SevenNet-l3i5 (machine-learned potential) run on magnesium beryllium manganese telluride (MgBeMn2Te4) (space group Cm, No. 8) (remark: doubtful) finished: unit cell volume = 485.2 Å³, number of formula units Z = 2
MS2 run on Al1 As1 Ga2 Se3 (space group Cm, No. 8) finished: unit cell volume = 345.2 Å³, number of formula units Z = 2, volume per atom = 24.66 Å³
GGA-PBEsol run on SrMgAg4Sn2 intermetallic (space group R-3m, No. 166) finished: unit cell volume (hexagonal axes, 24 atoms) = 520.8 Å³
GGA-PBE run on As4 Ga5 P1 (space group R3m, No. 160) finished: unit cell volume (hexagonal axes) = 694.1 Å³, number of formula units Z = 3
PBEsol+D3 run on aluminum selenide (AlSe) (space group R-3m, No. 166) finished: unit cell volume (hexagonal axes, 12 atoms) = 289.7 Å³
HSE run on hafnium vanadium nitride (HfV2N) (space group P4/nmm, No. 129) finished: unit cell volume (8 atoms) = 101.1 Å³
HSE12 run on In4PN2Sb (space group P-4m2) finished: unit cell volume (8 atoms) = 173.7 Å³
MACE-MPA-0 (machine-learned potential) run on zirconium niobium carbide (Zr2Nb2C3) (space group R-3m, No. 166) finished: unit cell volume (hexagonal axes) = 288.8 Å³, number of formula units Z = 3, volume per atom = 13.75 Å³
GGA-PBEsol run on H4 Li4 O3 S1 (space group Pm, No. 6) finished: unit cell volume = 112.3 Å³, number of formula units Z = 1
HSE run on Cu3 Hf1 S1 Se3 (space group R3m, No. 160) finished: unit cell volume (hexagonal axes, Z = 3) = 564.4 Å³, volume per atom = 23.51 Å³
PET-MAD-S 1.6 (machine-learned potential) run on Cl1 F2 Na1 Sn1 (space group P21/m, No. 11) finished: unit cell volume (Z = 2) = 191.7 Å³
PET-OMAD-S (machine-learned potential) run on Ga3 Ge1 H3 Si2 Sr3 (space group R3, No. 146) finished: unit cell volume (hexagonal axes, 36 atoms) = 655.5 Å³
r²SCAN run on Li2 O5 Si2 (space group Ccc2, No. 37) finished: unit cell volume (Z = 4) = 406.1 Å³, volume per atom = 11.28 Å³
GGA-PBEsol run on MgCdZn2TeS3 (space group Cm) finished: unit cell volume (16 atoms) = 374.8 Å³
WC run on aluminum molybdenum oxide (Al2MoO6) (space group P-31m, No. 162) finished: unit cell volume (9 atoms) = 84.53 Å³
PET-OMAD-S (machine-learned potential) run on lanthanum platinum arsenide (LaPt2As2) (space group I4/mmm, No. 139) finished: unit cell volume = 199.2 Å³, number of atoms in the cell = 10, volume per atom = 19.92 Å³
AM05 run on NaCl-type HfC finished: unit cell volume (Z = 4) = 97.26 Å³, volume per atom = 12.16 Å³
PET-OMAD-S (machine-learned potential) run on LaNbS4 (space group I41/a) finished: unit cell volume = 580.7 Å³, number of formula units Z = 4
LDA run on SrZn2 intermetallic (space group P4/nmm, No. 129) finished: unit cell volume (Z = 2) = 129.4 Å³
r²SCAN-L run on gallium selenide (GaSe) (space group Fm-3m, No. 225) finished: unit cell volume = 166.7 Å³, number of formula units Z = 4
rev-vdW-DF2 run on Mo2SeTe3 (space group P3m1) finished: unit cell volume (6 atoms) = 144.3 Å³
r²SCAN+rVV10 run on La4 Ru1 S2 Se1 (space group P2/m, No. 10) finished: unit cell volume (Z = 1) = 214.1 Å³
r²SCAN+D3(BJ) run on Hf2 Se4 Te2 Ti1 (space group P3m1, No. 156) finished: unit cell volume = 234.0 Å³, number of atoms in the cell = 9
PET-OMAD-S (machine-learned potential) run on Ge5 Si4 Sn1 (space group I-4m2, No. 119) finished: unit cell volume = 450.4 Å³, number of atoms in the cell = 20, volume per atom = 22.52 Å³
rVV10 run on Hf3 Se6 Te2 Zr1 (space group P2/m, No. 10) finished: unit cell volume = 328.3 Å³, number of formula units Z = 1, volume per atom = 27.36 Å³
TM run on Ge1 O3 Sn1 (space group Pm-3m, No. 221) finished: unit cell volume (Z = 1) = 65.25 Å³, volume per atom = 13.05 Å³
r²SCAN run on Nb3MoV8 (space group P-4m2) finished: unit cell volume = 178.1 Å³, number of atoms in the cell = 12
r²SCAN+rVV10 run on hafnium zirconium chloride (HfZrCl8) (space group C2, No. 5) finished: unit cell volume = 1040 Å³, number of atoms in the cell = 40
r²SCAN run on CaNiGa2 intermetallic (space group Cmcm, No. 63) finished: unit cell volume (Z = 4) = 298.6 Å³
GGA-PBEsol run on C1 Ga2 Y4 (space group I4/mmm, No. 139) finished: unit cell volume (14 atoms) = 326.4 Å³, volume per atom = 23.32 Å³
LDA run on B1 N1 (space group Fm-3m, No. 225) finished: unit cell volume (8 atoms) = 41.54 Å³
r²SCAN run on titanium carbide (Ti6C5) (space group C2/m, No. 12) finished: unit cell volume = 244.2 Å³, number of formula units Z = 2